Simulation summary

DFT (r2SCAN) predicts that LaH(CN2) in P21/m, no. 11 has an electron mass (at 4° from a) of 1.5 m_e, an electron mass (along b) of 1.5 m_e and an electron mass (at 4° from the normal to the ab plane) of 2.9 m_e.

DFT (r2SCAN) predicts that TlCrO4F in C2/m has an electron mass (at 13° from the normal to the ab plane) of 1.1 m_e, an electron mass (along b) of 1.6 m_e and an electron mass (at 13° from a) of 7.4 m_e.

DFT (r2SCAN) gives BaGaAsO in P63mc, no. 186 an electron mass (in the ab plane) of 0.083 m_e and an electron mass (along c) of 5.6 m_e.

r2SCAN+U predicts that ZnInMoF6 in P312, no. 149 has an electron mass (in the ab plane) of 0.89 m_e and an electron mass (along c) of 1.3 m_e.

DFT (r2SCAN) predicts that BiInO3 in Pcca, no. 54 has an electron mass (along a) of 0.31 m_e, an electron mass (along c) of 0.36 m_e and an electron mass (along b) of 0.38 m_e.

DFT (r2SCAN) predicts that Na(H2SeO3)(HSeO3) in Pc, no. 7 has an electron mass (at 4° from a) of 0.97 m_e, an electron mass (at 4° from the normal to the ab plane) of 7.8 m_e and an electron mass (along b) of 14 m_e.

r2SCAN+rVV10 predicts that Cs2RbAg3P2 in R-3m, no. 166 has an electron mass (in the ab plane) of 0.40 m_e and an electron mass (along c) of 1.3 m_e.

r2SCAN+rVV10 gives K3La3HfS8 in R-3m an electron mass (in the ab plane) of 0.55 m_e and an electron mass (along c) of 2.1 m_e.

DFT (r2SCAN) gives Na3Mg2NpS6 in C2/m, no. 12 an electron mass (along a) of 2.9 m_e and an electron mass (along b) of 10 m_e.

DFT (r2SCAN) gives Li4SrBr6 in Cmcm, no. 63 an electron mass (along a) of 0.46 m_e, an electron mass (along b) of 0.83 m_e and an electron mass (along c) of 27 m_e.

r2SCAN+U gives Bi2CoTiO6 in Pm, no. 6 an electron mass (at 6° from c) of 0.38 m_e, an electron mass (along b) of 0.40 m_e and an electron mass (at 6° from the normal to the bc plane) of 0.43 m_e.

r2SCAN+rVV10 predicts that AgIn2Po3I in Cm has an electron mass (along b) of 0.096 m_e, an electron mass (at 16° from [10−1]) of 0.097 m_e and an electron mass (at 18° from [101]) of 0.22 m_e.

r2SCAN+rVV10 predicts that ErOBr in P4/nmm has an electron mass (in the ab plane) of 0.44 m_e and an electron mass (along c) of 1.2 m_e.

r2SCAN+U+rVV10 predicts that K2NiCl4 in I4/mmm, no. 139 has an electron mass (in the ab plane) of 1.7 m_e.

DFT (r2SCAN) predicts that BaC2O2N2 in R-3c, no. 167 has an electron mass (in the ab plane) of 3.5 m_e and an electron mass (along c) of 2.6 m_e.

DFT (r2SCAN) predicts that CdVSbO6 in P-31c, no. 163 has an electron mass (in the ab plane) of 0.88 m_e.

r2SCAN+U gives trirutile Cr2TeO6 an electron mass (in the ab plane) of 0.85 m_e and an electron mass (along c) of 6.8 m_e.

r2SCAN+U gives Bi2ZnVO6 in Cm, no. 8 an electron mass (along b) of 0.36 m_e, an electron mass (at 4° from a) of 0.38 m_e and an electron mass (at 4° from the normal to the ab plane) of 0.42 m_e.

DFT (r2SCAN) gives SrVHO2 in P4/mmm, no. 123 an electron mass (in the ab plane) of 0.53 m_e and an electron mass (along c) of 8.1 m_e.

r2SCAN+rVV10 predicts that CrSeBr in P3m1, no. 156 has an electron mass (in the ab plane) of 0.86 m_e and an electron mass (along c) of 1.2 m_e.

DFT (r2SCAN) gives K3BiHg2O6 in C2/m, no. 12 an electron mass (at 4° from [10−1]) of 0.39 m_e, an electron mass (along b) of 0.80 m_e and an electron mass (at 2° from [101]) of 0.83 m_e.

r2SCAN+rVV10 gives PuH2Cl8 in P-1, no. 2 an electron mass (at 2° from a) of 6.3 m_e, an electron mass (at 16° from b) of 29 m_e and an electron mass (at 16° from the normal to the ab plane) of 43 m_e.

r2SCAN+U gives K3ZnFe2F9 in C2 an electron mass (at 10° from [10−1]) of 0.50 m_e and an electron mass (across that direction) of 0.53 m_e.

r2SCAN+rVV10 gives C14H12Cl2CuN4S2 in P21, no. 4 an electron mass (at 9° from [10−1]) of 44 m_e.